Calculated properties

compound  space group  theory  result
monoclinic Sr3Cr2O8  C2  r²SCAN+U  C44 34.1 GPa; C55 35.5 GPa; C66 36.2 GPa; C15 3.8 GPa; C25 -5.3 GPa; C35 0.8 GPa
As2P  C2/m  r²SCAN+rVV10  F_vib including zero-point energy at 50 K 37 meV/atom; F_vib including zero-point energy at 100 K 33 meV/atom; F_vib including zero-point energy at 200 K 15 meV/atom; F_vib including zero-point energy at 298 K -13 meV/atom; F_vib including zero-point energy at 600 K -141 meV/atom; F_vib including zero-point energy at 1000 K -370 meV/atom